{"compound": "Co4Pd3", "space_group": "R-3m", "method": "PBEsol+DMFT", "electronic specific-heat coefficient γ [mJ/(mol K²)]": 143.29}
{"compound": "SrMoCO2", "space_group": "#123", "method": "PBEsol+DMFT", "electronic specific-heat coefficient γ [mJ/(mol K²)]": 3.530}
{"compound": "intermetallic ScPdGa5", "space_group": "#123", "method": "PBEsol+DMFT", "electronic specific-heat coefficient γ [mJ/(mol K²)]": 5.425}
{"compound": "intermetallic CoCu2", "space_group": "#12", "method": "PBEsol+DMFT", "electronic specific-heat coefficient γ [mJ/(mol K²)]": 50.85}
{"compound": "intermetallic CoNi2Zn", "space_group": "#99", "method": "PBEsol+DMFT", "electronic specific-heat coefficient γ [mJ/(mol K²)]": 50.12}
{"compound": "intermetallic Pd3NiAu2", "space_group": "#123", "system": "at the lattice parameters of Pd3NiCu2", "method": "PBEsol+DMFT", "electronic specific-heat coefficient γ [mJ/(mol K²)]": 26.874}
{"compound": "RhCoCuAl3", "space_group": "Amm2", "system": "(010) surface, 4.1 Å film", "method": "PBEsol+DMFT", "electronic specific-heat coefficient γ [mJ/(mol K²)]": 11.328}
{"compound": "intermetallic Lu3Ru2Al", "space_group": "#123", "system": "-3.6% (001) biaxial strain", "method": "PBEsol+DMFT", "electronic specific-heat coefficient γ [mJ/(mol K²)]": 6.822}